[SevenNet-l3i5 (machine-learned potential)] BiO3Ti in #221: unit-cell volume (Z = 1) = 61.60 Å³, volume per atom = 12.32 Å³
[r²SCAN] Pd3AuZn4 in P4/mmm: volume of the unit cell = 114.9 Å³, number of atoms in the cell = 8
[revPBE] AuO2Sc in #194: unit cell volume (Z = 2) = 115.7 Å³
[r2SCAN0] Al16Ba7HoO32 in #1: cell volume V (Z = 1) = 812.6 Å³
[GGA-PBE] Li3SnC2 in Imm2: unit cell volume (Z = 4) = 413.7 Å³
[GGA-PBEsol] Cd4SSe3 in #47: cell volume V (8 atoms) = 173.0 Å³, volume per atom = 21.62 Å³
[r2SCAN+rVV10] half-Heusler NiSnTi: unit-cell volume = 204.1 Å³, number of atoms in the cell = 12
[r²SCAN] NiPdRuSi6 in #44: unit cell volume (Z = 2) = 260.9 Å³
[rVV10] Se2Si in #164: unit-cell volume (Z = 1) = 66.94 Å³
[SevenNet-0 (machine-learned potential)] In2Ga2As3Sb in Fmm2: unit cell volume = 902.2 Å³, number of atoms in the cell = 32
[PET-OMat-S (machine-learned potential)] CuNi3 in #187: unit cell volume = 44.06 Å³, number of formula units Z = 1
[r²SCAN] CuLi2S4V in #16: cell volume V (Z = 2) = 369.9 Å³
[optB88-vdW] Nb4Ti in #12: unit-cell volume (10 atoms) = 177.4 Å³
[GGA-PBEsol] CuIr3 in Cmmm: unit cell volume = 108.7 Å³, number of formula units Z = 2
[r²SCAN] Nb5Si2 in #11: volume of the unit cell (Z = 6) = 705.6 Å³
[r²SCAN] CuFeO5P in #15: unit-cell volume = 351.7 Å³, number of formula units Z = 4
[PET-MAD-S 1.6 (machine-learned potential)] Al3MgRh4 in #141: unit cell volume = 431.9 Å³, number of formula units Z = 4
[LDA] As4BGa2In in #160: unit-cell volume (hexagonal axes, 24 atoms) = 517.7 Å³, volume per atom = 21.57 Å³
[r²SCAN] Sr2Ru2GeN in Immm: cell volume (Z = 2) = 252.2 Å³
[r²SCAN] H6Rb2Sn in #164: cell volume = 144.3 Å³, number of formula units Z = 1, volume per atom = 16.03 Å³
[r²SCAN] CsHg2Li2RbS4 in #35: cell volume = 541.0 Å³, number of formula units Z = 2
[r²SCAN] CuHf2Si4 in #63: unit cell volume (Z = 4) = 434.6 Å³, volume per atom = 15.52 Å³
[r²SCAN] BeK2O4Zn2 in #9: volume of the unit cell (36 atoms) = 463.0 Å³
[r2SCAN+rVV10] AuBr2ClCs in #139: unit cell volume = 637.8 Å³, number of atoms in the cell = 20, volume per atom = 31.89 Å³